First-principles data

[PBEsol+DMFT at 600 K] LaNiIrO6 (P312): proportion of states on the magnetic ions at the poorer edge of the DMFT band gap, defined as 0 if the gap is absent or set by a broad band = 0.00 %
[r2SCAN+DMFT at 600 K with a fixed double counting] Fe5Al3 (P4/mbm, No. 127): proportion of states on the magnetic ions at the poorer edge of the DMFT band gap, defined as 0 if the gap is absent or set by a broad band = 0.00 %
[r2SCAN+DMFT at 600 K with a fixed double counting] Ti8AlC4 (I4/m, No. 87): proportion of states on the magnetic ions at the poorer edge of the DMFT band gap, defined as 0 if the gap is absent or set by a broad band = 0.00 %
[r2SCAN+DMFT at 600 K] RbCrTiV2O8 (Cm, No. 8), double counting: following, kelvin: 600: proportion of states on the magnetic ions at the poorer edge of the DMFT band gap, defined as 0 if the gap is absent or set by a broad band = 84 %
[PBEsol+DMFT at 600 K with a fixed double counting] gupeiite (Fe3Si): proportion of states on the magnetic ions at the poorer edge of the DMFT band gap, defined as 0 if the gap is absent or set by a broad band = 0.00 %, site-averaged persistent magnetic moment μ_Fe in DMFT = 1.24 μ_B
[r2SCAN+DMFT at 600 K with a fixed double counting] Li4NiCuN2 (P-3m1, No. 164), double counting: fixed, bands: r2scan, kelvin: 600: proportion of states on the magnetic ions at the poorer edge of the DMFT band gap, defined as 0 if the gap is absent or set by a broad band = 58 %
[r2SCAN+DMFT at 600 K with J = 1 eV and a fixed double counting] FeRu (P-6m2, No. 187), j: 1.0, double counting: fixed, bands: r2scan, kelvin: 600: proportion of states on the magnetic ions at the poorer edge of the DMFT band gap, defined as 0 if the gap is absent or set by a broad band = 0.00 %
[PBEsol+DMFT at 600 K] orthorhombic Fe2N, double counting: following, bands: pbesol, kelvin: 600: proportion of states on the magnetic ions at the poorer edge of the DMFT band gap, defined as 0 if the gap is absent or set by a broad band = 0.00 %
[PBEsol+DMFT at 600 K with J = 0.38 eV] MnTaN (P4/nmm), j: 0.38, double counting: following, bands: pbesol, kelvin: 600: proportion of states on the magnetic ions at the poorer edge of the DMFT band gap, defined as 0 if the gap is absent or set by a broad band = 0.00 %
[PBEsol+DMFT at 600 K with a fixed double counting] HfTa3C4 (Pm-3m): proportion of states on the magnetic ions at the poorer edge of the DMFT band gap, defined as 0 if the gap is absent or set by a broad band = 0.00 %
[PBEsol+DMFT at 600 K with a fixed double counting] TmFePd6 (P4/mmm) (remark: 4f levels left out): proportion of states on the magnetic ions at the poorer edge of the DMFT band gap, defined as 0 if the gap is absent or set by a broad band = 0.00 %
[r2SCAN+DMFT at 600 K with a fixed double counting] CoNiGe (Pnma, No. 62), double counting: fixed, bands: r2scan, kelvin: 600: proportion of states on the magnetic ions at the poorer edge of the DMFT band gap, defined as 0 if the gap is absent or set by a broad band = 0.00 %
[r2SCAN+DMFT at 600 K with a fixed double counting] L12 Ni3Pt: proportion of states on the magnetic ions at the poorer edge of the DMFT band gap, defined as 0 if the gap is absent or set by a broad band = 0.00 %
[r2SCAN+DMFT at 600 K with a fixed double counting] Fe3Co4 (C2/m, No. 12), double counting: fixed, kelvin: 600: proportion of states on the magnetic ions at the poorer edge of the DMFT band gap, defined as 0 if the gap is absent or set by a broad band = 0.00 %
[r2SCAN+DMFT at 600 K with a fixed double counting] MgMnCo4 (F-43m), double counting: fixed, bands: r2scan, kelvin: 600: proportion of states on the magnetic ions at the poorer edge of the DMFT band gap, defined as 0 if the gap is absent or set by a broad band = 0.00 %
[PBEsol+DMFT at 600 K with a fixed double counting] Hf2MnIn (P4/mmm, No. 123), double counting: fixed, bands: pbesol, kelvin: 600: proportion of states on the magnetic ions at the poorer edge of the DMFT band gap, defined as 0 if the gap is absent or set by a broad band = 0.00 %
[r2SCAN+DMFT at 600 K with a fixed double counting] Fe2CoAl4 (I4/mmm, No. 139), double counting: fixed, bands: r2scan, kelvin: 600: proportion of states on the magnetic ions at the poorer edge of the DMFT band gap, defined as 0 if the gap is absent or set by a broad band = 0.00 %, site-averaged persistent magnetic moment μ_Fe in DMFT = 0.15 μ_B
[PBEsol+DMFT at 600 K with a fixed double counting] Co2CuGe2 (Pmma, No. 51): proportion of states on the magnetic ions at the poorer edge of the DMFT band gap, defined as 0 if the gap is absent or set by a broad band = 0.00 %
[PBEsol+DMFT at 600 K with J = 0.58 eV and a fixed double counting] MoCrAl2Ge2 (C2, No. 5), j: 0.58, double counting: fixed, bands: pbesol, kelvin: 600: proportion of states on the magnetic ions at the poorer edge of the DMFT band gap, defined as 0 if the gap is absent or set by a broad band = 0.00 %
[r2SCAN+DMFT at 600 K with a fixed double counting] Ca7LaCo8N8 (I-4m2): proportion of states on the magnetic ions at the poorer edge of the DMFT band gap, defined as 0 if the gap is absent or set by a broad band = 0.00 %
[PBEsol+DMFT at 600 K with a fixed double counting] Fe3Sn (Pm-3m, No. 221): proportion of states on the magnetic ions at the poorer edge of the DMFT band gap, defined as 0 if the gap is absent or set by a broad band = 0.00 %, site-averaged persistent magnetic moment μ_Fe in DMFT = 1.97 μ_B
[PBEsol+DMFT at 600 K with a fixed double counting] Ti3CrCo4Si4 (Pm, No. 6), double counting: fixed, bands: pbesol, kelvin: 600: proportion of states on the magnetic ions at the poorer edge of the DMFT band gap, defined as 0 if the gap is absent or set by a broad band = 0.00 %
[PBEsol+DMFT at 600 K with a fixed double counting] Ni9Pt (P4/mmm, No. 123), double counting: fixed, bands: pbesol, kelvin: 600: proportion of states on the magnetic ions at the poorer edge of the DMFT band gap, defined as 0 if the gap is absent or set by a broad band = 0.00 %
[r2SCAN+DMFT at 600 K] NiOsO4 (Cmmm, No. 65), double counting: following, bands: r2scan, kelvin: 600: proportion of states on the magnetic ions at the poorer edge of the DMFT band gap, defined as 0 if the gap is absent or set by a broad band = 0.00 %
[PBEsol+DMFT at 600 K with a fixed double counting] Mn10Ge3Si3 (P-62m, No. 189): proportion of states on the magnetic ions at the poorer edge of the DMFT band gap, defined as 0 if the gap is absent or set by a broad band = 0.00 %, site-averaged persistent magnetic moment μ_Mn in DMFT = 2.40 μ_B
[r2SCAN+DMFT at 600 K with a fixed double counting] Zr9CoPd8CuPb9 (I-4m2, No. 119), double counting: fixed, bands: r2scan, kelvin: 600: proportion of states on the magnetic ions at the poorer edge of the DMFT band gap, defined as 0 if the gap is absent or set by a broad band = 0.00 %
[r2SCAN+DMFT at 600 K with a fixed double counting] D03 FeCo3: proportion of states on the magnetic ions at the poorer edge of the DMFT band gap, defined as 0 if the gap is absent or set by a broad band = 0.00 %, site-averaged persistent magnetic moment μ_Fe in DMFT = 2.22 μ_B
[PBEsol+DMFT at 600 K with a fixed double counting] AlTi3S6 (P-1), double counting: fixed, bands: pbesol, kelvin: 600: proportion of states on the magnetic ions at the poorer edge of the DMFT band gap, defined as 0 if the gap is absent or set by a broad band = 0.00 %
[PBEsol+DMFT at 600 K with a fixed double counting] FeNi2Sn3 (Cmmm, No. 65), double counting: fixed, bands: pbesol, kelvin: 600: proportion of states on the magnetic ions at the poorer edge of the DMFT band gap, defined as 0 if the gap is absent or set by a broad band = 0.00 %
[r2SCAN+DMFT at 600 K with a fixed double counting] Fe6AlSn (P-6m2, No. 187), double counting: fixed, bands: r2scan, kelvin: 600: proportion of states on the magnetic ions at the poorer edge of the DMFT band gap, defined as 0 if the gap is absent or set by a broad band = 0.00 %, site-averaged persistent magnetic moment μ_Fe in DMFT = 1.59 μ_B
[PBEsol+DMFT at 600 K with U = 6.9 eV and a fixed double counting] Mn3Al2B3 (Cmcm, No. 63), u: 6.9, double counting: fixed, bands: pbesol, kelvin: 600: proportion of states on the magnetic ions at the poorer edge of the DMFT band gap, defined as 0 if the gap is absent or set by a broad band = 0.00 %
[PBEsol+DMFT at 600 K with a fixed double counting] Co4Ni8CuZn3 (Pm-3m), double counting: fixed, kelvin: 600: proportion of states on the magnetic ions at the poorer edge of the DMFT band gap, defined as 0 if the gap is absent or set by a broad band = 0.00 %, site-averaged persistent magnetic moment μ_Co in DMFT = 1.70 μ_B